Calculated properties

Q: What does r²SCAN with HSE06 band edges give for nitrogen on the selenium site in LiTbSe2 [R-3m, no. 166] (under the most favorable growth conditions for the defect) (remark: further charges may be stable)?
A: The defect formation energy at the valence band maximum (q = 0) is 2.25 eV and the defect formation energy at the valence band maximum (q = -1) is 2.43 eV.

Task: estimate the DFT (r2SCAN) result for hexagonal terbium manganite.
Answer: formation energy -3.04 eV atom⁻¹

Task: estimate the DFT (r2SCAN) result for Sr3(BO3)As [P63/mmc] (at 300 K).
Answer: ω at 50% κ_ph accumulation (100 nm grains) 67 cm⁻¹ and ω at 90% κ_ph accumulation (100 nm grains) 211 cm⁻¹

Q: What does G0W0 from r²SCAN give for Na2Ba6Pd [Fm-3m, no. 225] (start: r²SCAN)?
A: The G0W0 quasiparticle lifetime of electrons 2 eV above the Fermi level is 2.2 fs, the mean free path for inelastic scattering of 2 eV electrons at the G0W0 level is 0.5 nm and the mean free path for inelastic scattering of 5 eV electrons at the G0W0 level is 0.2 nm.

Task: estimate the hybrid DFT (HSE06) result for Hf4PdCu [P4/mmm, no. 123].
Answer: DOS within ~0.4 eV of E_F 0.535 states/eV per atom

Q: What does r²SCAN+U give for Co(VO)2(PO4)2 [P21/c, no. 14]?
A: The magnetic moment is 0.00 Bohr magnetons per atom.

Q: What does r²SCAN+rVV10 give for CuAsTe2 [Pnma, no. 62]?
A: The bulk modulus is 39 GPa.

Task: estimate the DFT (r2SCAN) result for BaHfGe2O7 [C2, no. 5] (remark: signs depend on the cell's orientation).
Answer: lattice contribution to the linear electro-optic coefficient r32 -1.79 pm/V, lattice contribution to the linear electro-optic coefficient r43 -1.76 pm/V, lattice contribution to the linear electro-optic coefficient r41 1.02 pm/V, lattice contribution to the linear electro-optic coefficient r12 -0.93 pm/V, lattice contribution to the linear electro-optic coefficient r52 0.45 pm/V and lattice contribution to the linear electro-optic coefficient r61 0.33 pm/V

Q: What does HSE06+BSE give for an ultrathin sheet of Hf3S3Se2Te [R3, no. 146] (1L)?
A: The lowest direct exciton binding energy is 0.488 eV and the energy of the first bright exciton is 1.456 eV.

Q: What does DFT (r2SCAN) give for copper germanium sulphide [P31m, no. 157]?
A: The mean atoms-in-molecules (AIM) charge on Cu is 0.56 e, the mean atoms-in-molecules (AIM) charge on Ge is 1.21 e and the mean atoms-in-molecules (AIM) charge on S is -0.78 e.

Task: estimate the SCAN result for AgAlSiS4 [I-4].
Answer: formation energy -0.86 eV atom⁻¹

Task: estimate the r²SCAN+U result for CaCrF5 [P21/c, no. 14].
Answer: width of the fully spin-polarized energy window below the VBM 2.06 eV and energy of the other spin channel's band edge above the conduction band minimum 1.37 eV

Task: estimate the r²SCAN+rVV10 result for AuSn4(001) on top of Sr(0001).
Answer: work of interfacial separation 1.68 J/m^2, shortest interfacial contact distance 3.19 Å and contact potential difference 1.56 eV

Q: What does DFT (r2SCAN) give for Zr5SnSi2 [I4/mcm, no. 140]?
A: The lightness in the CIE L*a*b* color space is 74, the a* coordinate in CIELAB color space is 0.00, the b* value is 3 and the CIELAB chroma C* is 3.

Task: estimate the hybrid DFT (HSE06) result for Sc4GaGeC2(11-20) [P-6m2, no. 187] (8.2 Å slab).
Answer: calculated bandgap energy 0.00 eV

Q: What does DFT (r2SCAN) give for vanadium(IV) sulfide [R-3m, no. 166]?
A: The magnetic moment is 0.32 Bohr magnetons per atom.

Task: estimate the DFT (r2SCAN) result for Sc2Mn2Co15 [R-3m, no. 166].
Answer: magnetic moment 1.65 Bohr magnetons per atom

Task: estimate the DFT (r2SCAN) result for PrNiSb2 [P4/nmm, no. 129].
Answer: lightness in the CIE L*a*b* color space 73, a* coordinate in CIELAB color space 2, b* value -5 and CIELAB chroma C* 5

Task: estimate the DFT (r2SCAN) result for Au3SnP7(001) [P21/m, no. 11] (terminated by 3 Au, with 3 P beneath).
Answer: E_surf 0.51 J/m^2

Task: estimate the r²SCAN+U result for Mo2O2(PO4)(P2O7) [P-1, no. 2].
Answer: energy above the convex hull 0.0 meV/atom and density 3.13 g/cm3

Q: What does SevenNet-l3i5 (machine-learned potential) give for Y2InO [R-3m, no. 166]?
A: The wavenumber of the lowest-lying optical phonon at the Brillouin zone centre (negative if imaginary) is -129.3 cm⁻¹.

Q: What does DFT (r2SCAN) give for Sr7Pt3 [Pnma]?
A: The imaginary part of the dielectric constant due to interband transitions at 3 eV is 4.4 and the imaginary part of the dielectric constant due to interband transitions at 5 eV is 3.4.

Task: estimate the r²SCAN+rVV10 result for the ML MoS2/Nb(100) interface (remark: the sheet didn't stay whole).
Answer: unrelaxed W_sep 3.126 J/m^2, equilibrium interlayer distance d_eq 2.048 Å, contact work function 3.652 eV and sheet-induced vacuum level shift 1.293 eV

Q: What does DFT (r2SCAN) give for La3Pt6Zn2 [Im-3m]?
A: The ε_1 at 633 nm is -4.5 and the ε_2 at 633 nm is 19.